Calculations on cubic IrV2O7 (#205) with HSE06+D3 yield a net moment per formula unit of 1.0 μB. Calculations on tetragonal PtNi4 (#87) with HISS yield a net moment per formula unit of 3.76 μB. With hybrid DFT (HSE06), we obtain for rhombohedral copper(I) borate (Cu3BO3) (#155) a net moment per formula unit of 0.00 μB. With DFT (r2SCAN), we obtain for tetragonal NaGdO2 (#141) a net moment per formula unit of 0.00 μB. Calculations on (SOBr2)(SO2Cl2) (P1) with r2SCAN+D4 yield a net moment per formula unit of 0.00 μB. With DFT (r2SCAN), we obtain for tetragonal Ba5Al (#123) a net moment per formula unit of 0.00 μB. Calculations on rhombohedral Fe3Ni (#166) with DFT (r2SCAN) yield a net moment per formula unit of 9.00 μB. With hybrid DFT (HSE06), we obtain for tetragonal NaLiCu2Te2 (#129) a net moment per formula unit of 0.00 μB. With DFT (PBE), we obtain for orthorhombic CeRhZn (#62) a net moment per formula unit of 0.00 μB. With DFT (r2SCAN), we obtain for hexagonal Sc6PdSi2 (#189) a net moment per formula unit of 3.13 μB. Calculations on rhombohedral ZnMoF6 (#148) with hybrid DFT (HSE06) yield a net moment per formula unit of 2.0 μB. Calculations on chalcopyrite copper gallium ditelluride (#122) with DFT (r2SCAN) yield a net moment per formula unit of 0.00 μB. With DFT (r2SCAN), we obtain for tetragonal Na2W2Re2O13 (#139) a net moment per formula unit of 0.00 μB. Calculations on TiGeSi (Fdd2) with DFT (r2SCAN) yield a net moment per formula unit of 0.00 μB. Calculations on tetragonal NaBa2La4Ni2Zn16Si2 (#139) with r2SCAN+rVV10 yield a net moment per formula unit of 0.00 μB. Calculations on half-Heusler LiMgBi (F-43m) with hybrid DFT (HSE06) yield a net moment per formula unit of 0.00 μB.